LiTlHgSe2 (I-4m2, no. 119) by r²SCAN+rVV10 → magnetic moment per formula unit 0.00 μB
FeIrGa (P-62m, no. 189) by DFT-PBEsol → total magnetic moment 2.98 μB per formula unit
TmScS2 (P-3m1, no. 164) by DFT-PBE (remark: 4f moments left out) → net moment 0.00 μB per formula unit
NiI3 (R-3, no. 148) by DFT (LDA) (remark: other calculations of this phase find no net moment) → total spin moment per formula unit 1.02 μB
Hf2Zr5B4N4 (P3m1, no. 156) by DFT (r2SCAN) → total magnetic moment 0.00 μB/formula unit
Al2TeS2 (Cc, no. 9) by HSEsol → net magnetic moment 0.00 μB/formula unit
LiCuVO4 (Imma) by BLYP (remark: it relaxed far from the starting structure; in its own antiferromagnetic order) → total magnetic moment 0.00 μB per formula unit
TaRuRhAl (F-43m, no. 216) by DFT (r2SCAN) → net moment 0.73 μB/formula unit
Ni2Co4Pd (R3m, no. 160) by DFT-PBEsol (remark: another spin order may be lower) → magnetic moment per formula unit 8.25 μB
Pd2Be (I4/mmm, no. 139) by DFT (r2SCAN) → total spin moment 0.00 μB per formula unit
PbMnTeO6 (P312) by r²SCAN+U → total magnetic moment per formula unit 0.00 μB
Rh3SbTe2 (Cmcm, no. 63) by r²SCAN+rVV10 → total magnetic moment 0.00 μB/formula unit
CsAlI4 (Pnna, no. 52) by HSEsol → net moment 0.00 μB/formula unit
TlFeF4 (C2/c, no. 15) by r²SCAN+U → magnetic moment per formula unit 0.00 μB
LaMnFeGaGe (Imm2, no. 44) by DFT (r2SCAN) → magnetic moment 1.08 μB per formula unit
BeSiO3 (C2/m, no. 12) by DFT (r2SCAN) → net moment 0.00 μB per formula unit